When a substitutional Si impurity at the P site (SiP) (site 1 of 2) in In$_6$P$_2$As$_3$Sb (space group P1, no. 1) (1 out of 4) is calculated with DFT-LDA, the calculated gap between the highest occupied and lowest unoccupied levels is 0.000 eV.
We ran HSE06 hybrid DFT on a substitutional W impurity at the Pb site (WPb) in PbSe$_2$ (space group I4/mcm, no. 140) (1 out of 8) and found that its calculated gap between the highest occupied and lowest unoccupied levels is 0.000 eV.
We ran AM05 on a substitutional Rh impurity at the Sn site (RhSn) in Ca$_2$SnO$_4$ (space group Pbam, no. 55) (1 out of 4) and found that its calculated gap between the highest occupied and lowest unoccupied levels is 0.000 eV.
We ran r2SCAN0 on Fe substituting for Zn (next to 4 Se) in HgZn2Se2Te (space group P3m1) (1 in 8) and found that its calculated gap between the highest occupied and lowest unoccupied levels is 1.753 eV, its cell spin magnetic moment is 4 μ_B and its highest spin magnetic moment among all atomic sites is 3.630 μ_B.
When a substitutional Rh impurity at the Cu site (RhCu) in 2H delafossite CuAlO$_2$ (Rh doping level: 25%) is calculated with HSE06 hybrid DFT, the calculated gap between the highest occupied and lowest unoccupied levels is 0.000 eV.
We ran HSEsol on VOF$_2$ (space group Pnn2, no. 34) and found that its calculated gap between the highest occupied and lowest unoccupied levels is 3.265 eV and its highest spin magnetic moment among all atomic sites is 0.819 μ_B.
When the neutral In vacancy (VIn) (next to 1 As and 3 Sb) in In$_3$Al$_4$AsSb$_6$ (space group R3m, no. 160) (42-atom supercell) is calculated with r2SCAN meta-GGA (remark: doubtful: the moment doesn't fit the electron count, so bands are partly filled on this k-mesh), the calculated gap between the highest occupied and lowest unoccupied levels is 0.000 eV.
When In$_6$PAs$_4$Sb (space group P3m1, no. 156) is calculated with GAM, the calculated gap between the highest occupied and lowest unoccupied levels is 0.000 eV.
When a neutral Zr antisite on the Te site (ZrTe) (next to 4 Zr) in a sheet of ZrTe$_3$ (32-atom supercell) is calculated with HSE06 hybrid DFT, the calculated gap between the highest occupied and lowest unoccupied levels is 0.000 eV.
When a neutral W interstitial in W2S3Se (space group Pc) (48-atom cell) is calculated with HSE06+D3(BJ), the calculated gap between the highest occupied and lowest unoccupied levels is 0.658 eV.
We ran HSE06 hybrid DFT on a substitutional I impurity at the Se site (ISe) (site 4 of 6) in CaAsSe$_3$ (space group P1, no. 1) (1 out of 18) and found that its calculated gap between the highest occupied and lowest unoccupied levels is 0.000 eV.
When a neutral germanium-on-selenium antisite (Ge_Se) in Ge4SSeTe2 (space group No. 160) (32-atom cell) is calculated with DFT (PBEsol), the calculated gap between the highest occupied and lowest unoccupied levels is 0.000 eV.
When the neutral S vacancy (VS) (site 1 of 3) in Zn$_4$S$_3$Te (space group R3m, no. 160) (32-atom supercell) is calculated with B3LYP, the calculated gap between the highest occupied and lowest unoccupied levels is 0.953 eV.
When Ni substituting for Cu in YCuOSe (space group P4/nmm) (1 in 8) is calculated with HSE06 hybrid DFT, the calculated gap between the highest occupied and lowest unoccupied levels is 2.191 eV, the cell spin magnetic moment is 1 μ_B and the highest spin magnetic moment among all atomic sites is 0.916 μ_B.
When a substitutional Al impurity at the Ga site (AlGa) (site 2 of 5) in Ga$_5$As$_4$Sb (space group Cm, no. 8) (1 out of 15) is calculated with r2SCAN meta-GGA, the calculated gap between the highest occupied and lowest unoccupied levels is 0.051 eV.
We ran r2SCANh on MgVSiO$_5$ (space group Cc, no. 9) and found that its calculated gap between the highest occupied and lowest unoccupied levels is 2.174 eV and its highest spin magnetic moment among all atomic sites is 0.816 μ_B.
We ran DSH on a neutral H vacancy in HC2N3 (space group Cmc21) (48-atom cell) and found that its calculated gap between the highest occupied and lowest unoccupied levels is 3.549 eV, its cell spin magnetic moment is 1 μ_B and its highest spin magnetic moment among all atomic sites is 0.537 μ_B.
We ran WC on a substitutional As impurity at the P site (AsP) in ScPSe (space group P4/nmm, no. 129) (As doping level: 25%) and found that its calculated gap between the highest occupied and lowest unoccupied levels is 0.000 eV.
When a 2D sheet of Ta$_3$CSe$_3$ is calculated with r2SCAN+D3(BJ), the calculated gap between the highest occupied and lowest unoccupied levels is 0.000 eV.